Calculations on Ga2Ir2Co2MnHf in P-4m2 with r2SCAN meta-GGA yield a computed band gap with spin-orbit coupling of 0.00 eV.
With HSE06 hybrid DFT, we obtain for electron transport in NdRbSe2 in R-3m a Seebeck coefficient at 300 K (doping 1e+18 per cm³) of -527 μV/K, a Seebeck coefficient at 300 K (doping 1e+19 per cm³) of -330 μV/K, a Seebeck coefficient at 300 K (doping 1e+20 per cm³) of -149 μV/K and a Seebeck coefficient at 300 K (doping 1e+21 per cm³) of -41 μV/K.
With r2SCAN meta-GGA, we obtain for Au4NiMg5 in P4/mmm an interband ε2 (3 eV) of 4.5 and an interband ε2 (5 eV) of 2.7.
With HSE06 hybrid DFT, we obtain for Na on the W site (Na_W) in tungstenite (tungsten disulphide) in P63/mmc a zero phonon line (hole capture at charge -2) of 1.03 eV, a relaxation energy (hole capture at charge -2) of 0.04 eV, an emission peak if radiative (hole capture at charge -2) of 0.99 eV and an emission width at 300 K (hole capture at charge -2) of 0.11 eV.
With r2SCAN meta-GGA, we obtain for Ag6MgY5 in Immm a plasma frequency of 3.70 eV, a rms Fermi velocity of 4.28 ×10⁵ m/s, a resistivity times mean free path of 16.6 ×10⁻¹⁶ Ω m², a lowest plasma frequency of 3.36 eV, a highest plasma frequency of 4.17 eV and a resistivity times mean free path along best axis of 13.5 ×10⁻¹⁶ Ω m².
Calculations on NaGe3P3 in Pmc21 with DFT-LDA yield a computed least direct gap of 1.31 eV.
With r2SCAN+rVV10, we obtain for BaLaAuSeS2 in Cmcm (remark: without LO-TO splitting) a highest zone-center phonon frequency of 260 cm-1.
Calculations on Ta5ScC4 in C2/m with r2SCAN meta-GGA yield an interband ε2 (0.5 eV) of 36, an interband ε2 (0.75 eV) of 31, an interband ε2 (1 eV) of 28, an interband ε2 (1.25 eV) of 26, an interband ε2 (1.5 eV) of 24 and an interband ε2 (2 eV) of 20.
Calculations on RbLuTe2 in P63/mmc with r2SCAN shifted to the HSE06 gap + SOC yield a computed onset above band gap of 1.01 eV, an onset of direct absorption at 10 per μm of 2.90 eV, a direct absorption at 589 nm of 0.00 per μm and an efficiency of an ideal solar cell 0.5 μm thick by direct absorption of 4.8 %.
Calculations on Cs3LaTe2O9 in P63/mmc with r2SCAN meta-GGA yield a mean Bader basin volume (Cs) of 30.2 Å³, a mean Bader basin volume (La) of 18.8 Å³, a mean Bader basin volume (Te) of 9.0 Å³ and a mean Bader basin volume (O) of 14.8 Å³.
Calculations on MgAlSi in Pnma with r2SCAN meta-GGA yield a mean Bader charge (Mg) of 1.57 e, a mean Bader charge (Al) of 1.34 e and a mean Bader charge (Si) of -2.92 e.
With r2SCAN with HSE06 band edges, we obtain for CrP2 on 6H-SiC(0001) (remark: this method failed its lab check) an electron barrier of 0.30 eV and a hole barrier of 2.61 eV.
With r2SCAN shifted to the HSE06 gap, we obtain for Ba2P6O17 in P21 a refractive index at long wavelengths of 1.59, an electronic permittivity of 2.54, a refractive index at 589 nm of 1.60, a birefringence at long wavelengths of 0.014, a birefringence at 589 nm of 0.014 and a Abbe number of 80.
With WC, we obtain for Sn on the Ge site (Sn_Ge) in Sc2Ge in P4/nmm (1/8 substitution) (remark: doubtful: it includes the strain energy of another functional's geometry) a substitution energy of 0.51 eV.
With r2SCAN+rVV10, we obtain for Sr3AsP in P21/c (T/K = 300) a cubic forces at classical thermal displacements percent of harmonic of 18, a four phonon percent of heat carrying phonons scattering of 8 and a tunnelling percent of conductivity of 15.
Calculations on GaTi3 in Pmmn with r2SCAN meta-GGA yield an elastic constant (C44) of 53.6 GPa, an elastic constant (C55) of 85.8 GPa and an elastic constant (C66) of 61.5 GPa.
With r2SCAN+rVV10, we obtain for InRaP in Pnma a field gradient Vzz (P) of 7.73 ×10²¹ V/m² and a field gradient's asymmetry (P) of 0.28.
With r2SCAN meta-GGA, we obtain for NaCaZnScSi4O12 in C2 a field gradient Vzz (Na) of 1.15 ×10²¹ V/m², a field gradient's asymmetry (Na) of 0.55, a quadrupole coupling size (Na) of 2.89 MHz, a highest NQR line (Na) of 1.52 MHz, a field gradient Vzz (Ca) of 4.66 ×10²¹ V/m² and a field gradient's asymmetry (Ca) of 0.71.
Calculations on 3R-molybdenum diselenide with r2SCAN+rVV10 yield a bulk modulus of 50 GPa. Experimentally, MoSe2 (P63/mmc) has a bulk modulus of 45.7 GPa.
Calculations on MnAt2 in P-3m1 with r2SCAN+rVV10 yield a largest spin moment within a sphere of 4.56 μB.
Calculations on diamond-cubic germanium with r2SCAN+D3 yield an electronic permittivity of 16.9. In experiments on it, the electronic permittivity is 16 (cubic).
With r2SCAN meta-GGA, we obtain for SnAg8Mg2 in C2/m an interband ε2 (0.5 eV) of 134, an interband ε2 (0.75 eV) of 62, an interband ε2 (1 eV) of 31, an interband ε2 (1.25 eV) of 21, an interband ε2 (1.5 eV) of 15 and an interband ε2 (2 eV) of 9.1.
Calculations on p-type transport in chalcopyrite SnBeAs2 with r2SCAN + SOC (remark: The undoped crystal's own electrons and holes change the coefficient by 10 μV/K or more up to 10¹⁸ per cm³ at 900 K, and the second set's often at heavier doping and lower temperature too. Those values hang on the gap, and on giving electrons and holes the same relaxation time. r2SCAN usually makes a gap too narrow. HSE06 gives these bands a gap of 1.22 eV) yield a Seebeck coefficient at 600 K (doping 1e+18 per cm³) of 533 μV/K, a Seebeck coefficient at 600 K (doping 1e+19 per cm³) of 340 μV/K, a Seebeck coefficient at 600 K (doping 1e+20 per cm³) of 172 μV/K and a Seebeck coefficient at 600 K (doping 1e+21 per cm³) of 70 μV/K.
With r2SCAN meta-GGA, we obtain for α-FeSi2 on Si (100), with interfacial Be an interface energy of 1.16 J/m².